| Compound | Symmetry | System | Functional | Result |
|---|---|---|---|---|
| rhombohedral Zr2Ru3Sb2 | R3m | holes | HSE06 with spin–orbit coupling | Seebeck coefficient at 300 K and a carrier concentration of 1e+18 cm⁻³ 445 μV K⁻¹; Seebeck coefficient at 300 K and a carrier concentration of 1e+19 cm⁻³ 254 μV K⁻¹; Seebeck coefficient at 300 K and a carrier concentration of 1e+20 cm⁻³ 109 μV K⁻¹; Seebeck coefficient at 300 K and a carrier concentration of 1e+21 cm⁻³ 32 μV K⁻¹ |
| rhombohedral AgBS2 | R3c | holes | HSE06 with spin–orbit coupling | Seebeck coefficient at 300 K and a carrier concentration of 1e+18 cm⁻³ 614 μV K⁻¹; Seebeck coefficient at 300 K and a carrier concentration of 1e+19 cm⁻³ 416 μV K⁻¹; Seebeck coefficient at 300 K and a carrier concentration of 1e+20 cm⁻³ 219 μV K⁻¹; Seebeck coefficient at 300 K and a carrier concentration of 1e+21 cm⁻³ 58 μV K⁻¹ |
| rhombohedral SrAg4Sb2 | R-3m | holes | HSE06 with spin–orbit coupling | Seebeck coefficient at 300 K and a carrier concentration of 1e+18 cm⁻³ -15 μV K⁻¹; Seebeck coefficient at 300 K and a carrier concentration of 1e+19 cm⁻³ -14 μV K⁻¹; Seebeck coefficient at 300 K and a carrier concentration of 1e+20 cm⁻³ -13 μV K⁻¹; Seebeck coefficient at 300 K and a carrier concentration of 1e+21 cm⁻³ 11 μV K⁻¹ |
| hilgardite-1A (Ca2B5O9Cl·H2O) | P1 | conduction electrons | HSE06 with spin–orbit coupling | Seebeck coefficient at 300 K and a carrier concentration of 1e+18 cm⁻³ -422 μV K⁻¹; Seebeck coefficient at 300 K and a carrier concentration of 1e+19 cm⁻³ -230 μV K⁻¹; Seebeck coefficient at 300 K and a carrier concentration of 1e+20 cm⁻³ -78 μV K⁻¹ |
| TlAlSe2 | I4/mcm | holes | HSE06 with spin–orbit coupling | Seebeck coefficient at 300 K and a carrier concentration of 1e+18 cm⁻³ 503 μV K⁻¹; Seebeck coefficient at 300 K and a carrier concentration of 1e+19 cm⁻³ 307 μV K⁻¹; Seebeck coefficient at 300 K and a carrier concentration of 1e+20 cm⁻³ 125 μV K⁻¹; Seebeck coefficient at 300 K and a carrier concentration of 1e+21 cm⁻³ 23 μV K⁻¹ |
| orthorhombic Sc3VO7 | C2221 | conduction electrons | HSE06 with spin–orbit coupling | Seebeck coefficient at 300 K and a carrier concentration of 1e+18 cm⁻³ -610 μV K⁻¹; Seebeck coefficient at 300 K and a carrier concentration of 1e+19 cm⁻³ -413 μV K⁻¹; Seebeck coefficient at 300 K and a carrier concentration of 1e+20 cm⁻³ -228 μV K⁻¹; Seebeck coefficient at 300 K and a carrier concentration of 1e+21 cm⁻³ -89 μV K⁻¹ |
| orthorhombic LiSrSb | Pnma | conduction electrons | HSE06 with spin–orbit coupling | Seebeck coefficient at 300 K and a carrier concentration of 1e+18 cm⁻³ -430 μV K⁻¹; Seebeck coefficient at 300 K and a carrier concentration of 1e+19 cm⁻³ -239 μV K⁻¹; Seebeck coefficient at 300 K and a carrier concentration of 1e+20 cm⁻³ -106 μV K⁻¹; Seebeck coefficient at 300 K and a carrier concentration of 1e+21 cm⁻³ -38 μV K⁻¹ |
| orthorhombic MgZrN2 | Pnma | holes | HSE06 with spin–orbit coupling | Seebeck coefficient at 300 K and a carrier concentration of 1e+18 cm⁻³ 440 μV K⁻¹; Seebeck coefficient at 300 K and a carrier concentration of 1e+19 cm⁻³ 247 μV K⁻¹; Seebeck coefficient at 300 K and a carrier concentration of 1e+20 cm⁻³ 89 μV K⁻¹; Seebeck coefficient at 300 K and a carrier concentration of 1e+21 cm⁻³ 26 μV K⁻¹ |